Compound  Symmetry  Theory  Remark  Result
Hf$_2$ZrCN$_2$  No. 139  DFT-PBE  -  cell volume V 145.9 Å³; number of atoms in the cell 12
Pd2BeAl  P21  DFT (r2SCAN)  -  cell volume (8 atoms) 104.5 Å³; volume per atom 13.06 Å³
LiMg$_6$InO$_8$  No. 139  r²SCAN+rVV10  -  cell volume 305.6 Å³; number of formula units Z 2
LaLuAl$_2$O$_6$  No. 155  DFT-PBE  -  unit cell volume (hexagonal axes, Z = 3) 319.7 Å³
ordered Sc$_{0.25}$In$_{0.75}$N  No. 221  DFT (r2SCAN)  -  conventional cell volume 99.25 Å³; number of atoms in the cell 8; volume per atom 12.41 Å³
NaHgVO$_4$  No. 74  r²SCAN+U  -  volume of the unit cell (Z = 4) 377.2 Å³
Cd$_3$HgS$_2$Te$_2$  No. 156  DFT-PBEsol  -  cell volume 234.7 Å³; number of atoms in the cell 8
Sc$_2$BiAlO$_6$  No. 146  DFT (LDA)  -  conventional cell volume (hexagonal axes) 335.9 Å³; number of atoms in the cell 30; volume per atom 11.20 Å³
LaMg$_2$TaO$_6$  No. 86  DFT (r2SCAN)  -  unit cell volume (40 atoms) 469.6 Å³
YPd$_5$Zn$_2$  No. 139  DFT (r2SCAN)  -  unit cell volume 250.6 Å³; number of atoms in the cell 16; volume per atom 15.66 Å³
Sc4Pd3  R-3m  SevenNet-0 (machine-learned potential)  -  unit cell volume (hexagonal axes) 422.9 Å³; number of atoms in the cell 21
RbCaCoH$_6$  No. 216  DFT (r2SCAN)  -  conventional cell volume (36 atoms) 426.6 Å³
carborundum  No. 156  WC  -  unit-cell volume 105.1 Å³; number of atoms in the cell 10; volume per atom 10.51 Å³
SrCu$_6$Si$_4$  No. 187  DFT (r2SCAN)  -  unit-cell volume 157.6 Å³; number of atoms in the cell 11
Au2CuSn  Fm-3m  SevenNet-0 (machine-learned potential)  -  cell volume V 293.5 Å³; number of atoms in the cell 16
YFeI  No. 164  DFT (r2SCAN)  -  unit cell volume 164.2 Å³; number of atoms in the cell 6
InAl$_4$AsSb$_4$  No. 160  DFT (r2SCAN)  -  volume of the unit cell (hexagonal axes) 877.0 Å³; number of formula units Z 3; volume per atom 29.23 Å³
HfV$_3$O$_8$  No. 47  DFT-PBEsol  -  volume of the conventional unit cell 124.9 Å³; number of formula units Z 1; volume per atom 10.41 Å³
Zn$_3$S$_2$Te  No. 156  hybrid DFT (HSE06)  -  cell volume V 136.9 Å³; number of atoms in the cell 6
FeNi$_5$Ir$_6$  No. 71  DFT (r2SCAN)  -  unit-cell volume 301.9 Å³; number of formula units Z 2
Li$_2$Zn$_3$Al  No. 166  r²SCAN+D3(BJ)  -  unit cell volume (hexagonal axes) 277.7 Å³; number of formula units Z 3; volume per atom 15.43 Å³
Mg$_2$Si$_2$As$_3$P  No. 5  DFT-PBEsol  -  cell volume 361.8 Å³; number of formula units Z 2; volume per atom 22.61 Å³
Cd$_4$Nb$_3$SbO$_{14}$  No. 166  DFT (r2SCAN)  -  volume of the conventional unit cell (hexagonal axes) 837.5 Å³; number of formula units Z 3
claudetite (As2O3)  P21/c  B3LYP  it relaxed far from the starting structure  cell volume 522.2 Å³; number of atoms in the cell 20